Simulation summary

Cu₂Hf₃ in I4/mmm was studied in r²SCAN, where its elastic constant (C11) equals 186 GPa, its elastic constant (C12) equals 84.9 GPa, its elastic constant (C13) equals 103 GPa, its elastic constant (C33) equals 174 GPa, its elastic constant (C44) equals 74.5 GPa and its elastic constant (C66) equals 64.1 GPa.

Within r²SCAN, PbBi₆O₂₀P₄ in P-1 is found to have an elastic constant (C24) of -2.9 GPa, an elastic constant (C25) of 4.5 GPa, an elastic constant (C26) of -4.8 GPa, an elastic constant (C34) of -2.0 GPa, an elastic constant (C35) of -2.6 GPa and an elastic constant (C36) of 7.0 GPa.

AgNiMg₄La₂ in Amm2 was studied in r²SCAN, where its elastic constant (C44) equals 24.4 GPa, its elastic constant (C55) equals 28.5 GPa and its elastic constant (C66) equals 45.1 GPa.

Within r²SCAN, Pt₅PdMg₄ in Pmmm is found to have an elastic constant (C11) of 251 GPa, an elastic constant (C12) of 124 GPa, an elastic constant (C13) of 81.5 GPa, an elastic constant (C22) of 184 GPa, an elastic constant (C23) of 135 GPa and an elastic constant (C33) of 260 GPa.

Within r²SCAN, SnZn₃Ag₄Sr₂ in P-4m2 is found to have an elastic constant (C11) of 82.8 GPa, an elastic constant (C12) of 33.9 GPa, an elastic constant (C13) of 55.9 GPa, an elastic constant (C33) of 78.0 GPa, an elastic constant (C44) of 19.9 GPa and an elastic constant (C66) of 14.7 GPa.

Au₂Hf₄CN in P-3m1 was studied in r²SCAN, where its elastic constant (C11) equals 289 GPa, its elastic constant (C12) equals 121 GPa, its elastic constant (C13) equals 117 GPa, its elastic constant (C33) equals 319 GPa, its elastic constant (C44) equals 57.5 GPa and its elastic constant (C14) equals -10.5 GPa.

VSe₂O₆ in P2₁/c was studied in r2SCAN+U, where its elastic constant (C46) equals 9.5 GPa.

Within r²SCAN, RhZr₃Hf₂ in Cmmm is found to have an elastic constant (C44) of 62.7 GPa, an elastic constant (C55) of 45.5 GPa and an elastic constant (C66) of 39.4 GPa.

Within r²SCAN, CrZr₆Te₂ in P-62m is found to have an elastic constant (C11) of 178 GPa, an elastic constant (C12) of 90.6 GPa, an elastic constant (C13) of 78.5 GPa, an elastic constant (C33) of 129 GPa and an elastic constant (C44) of 69.0 GPa.

Within r²SCAN, Al₉Ir₃Gd₂ in Cmcm is found to have an elastic constant (C11) of 276 GPa, an elastic constant (C12) of 102 GPa, an elastic constant (C13) of 61.7 GPa, an elastic constant (C22) of 268 GPa, an elastic constant (C23) of 76.0 GPa and an elastic constant (C33) of 234 GPa.

Within r²SCAN, barium hexafluorostannate in R-3 is found to have an elastic constant (C11) of 83.8 GPa, an elastic constant (C12) of 23.0 GPa, an elastic constant (C13) of 15.6 GPa, an elastic constant (C33) of 112 GPa, an elastic constant (C44) of 17.6 GPa and an elastic constant (C14) of -2.3 GPa.

Co₂La₆N in C2/m was studied in r2SCAN+rVV10, where its elastic constant (C44) equals 6.0 GPa, its elastic constant (C55) equals 16.8 GPa, its elastic constant (C66) equals 8.3 GPa, its elastic constant (C15) equals 6.8 GPa, its elastic constant (C25) equals 7.7 GPa and its elastic constant (C35) equals 16.2 GPa.

Within r2SCAN+rVV10, KLaGeSe4 in P21 is found to have an elastic constant (C11) of 55.9 GPa, an elastic constant (C12) of 13.9 GPa, an elastic constant (C13) of 12.7 GPa, an elastic constant (C22) of 50.2 GPa, an elastic constant (C23) of 10.0 GPa and an elastic constant (C33) of 35.2 GPa.

Ag₂LaBa in P4/mmm was studied in r²SCAN, where its elastic constant (C11) equals 50.2 GPa, its elastic constant (C12) equals 29.6 GPa, its elastic constant (C13) equals 26.4 GPa, its elastic constant (C33) equals 55.8 GPa, its elastic constant (C44) equals 13.0 GPa and its elastic constant (C66) equals 19.8 GPa.

Within r²SCAN, Sn₄Ni₂Y₃ in C2/m is found to have an elastic constant (C44) of 44.4 GPa, an elastic constant (C55) of 29.7 GPa, an elastic constant (C66) of 64.7 GPa, an elastic constant (C15) of -1.3 GPa, an elastic constant (C25) of 11.9 GPa and an elastic constant (C35) of -13.6 GPa.

Sn₃Bi₂S₈ in C2/m was studied in r2SCAN+rVV10, where its elastic constant (C46) equals 7.0 GPa.

Pt₃Pd₄Fe₂ in C2/m was studied in r²SCAN, where its elastic constant (C44) equals 97.0 GPa, its elastic constant (C55) equals 63.8 GPa, its elastic constant (C66) equals 97.3 GPa, its elastic constant (C15) equals 22.3 GPa, its elastic constant (C25) equals 3.1 GPa and its elastic constant (C35) equals -33.9 GPa.

Within r²SCAN, SnPtCa₂ in P2₁/m is found to have an elastic constant (C11) of 85.1 GPa, an elastic constant (C12) of 50.5 GPa, an elastic constant (C13) of 35.1 GPa, an elastic constant (C22) of 74.9 GPa, an elastic constant (C23) of 26.2 GPa and an elastic constant (C33) of 55.2 GPa.

FeNiSi₂O₆ in C2/c was studied in r2SCAN+U, where its elastic constant (C46) equals 10.8 GPa.

AgRh₃Zr₈ in P4/mmm was studied in r²SCAN, where its elastic constant (C11) equals 199 GPa, its elastic constant (C12) equals 104 GPa, its elastic constant (C13) equals 101 GPa, its elastic constant (C33) equals 169 GPa, its elastic constant (C44) equals 62.1 GPa and its elastic constant (C66) equals 48.6 GPa.

Within r²SCAN, Ga₈In₂Zn in P4/mmm is found to have an elastic constant (C11) of 77.4 GPa, an elastic constant (C12) of 42.6 GPa, an elastic constant (C13) of 42.4 GPa, an elastic constant (C33) of 48.4 GPa, an elastic constant (C44) of 7.3 GPa and an elastic constant (C66) of 8.8 GPa.

Within r²SCAN, IrRh₂Sc₃ in P-3m1 is found to have an elastic constant (C11) of 249 GPa, an elastic constant (C12) of 116 GPa, an elastic constant (C13) of 115 GPa, an elastic constant (C33) of 251 GPa, an elastic constant (C44) of 65.5 GPa and an elastic constant (C14) of -0.5 GPa.

Within r2SCAN+U, AlFeF₆ in R-3 is found to have an elastic constant (C15) of -6.6 GPa.

FeZr₂ in I4/mcm was studied in r²SCAN, where its elastic constant (C11) equals 123 GPa, its elastic constant (C12) equals 102 GPa, its elastic constant (C13) equals 82.2 GPa, its elastic constant (C33) equals 133 GPa, its elastic constant (C44) equals 17.9 GPa and its elastic constant (C66) equals 23.1 GPa.